DFT (r2SCAN) gives BaRhSi [P2<sub>1</sub>3] a total magnetic moment per formula unit of 0.00 μB.

DFT (r2SCAN) predicts that Na6NiO4 [Cmc21] has a net moment per formula unit of 2.00 μB.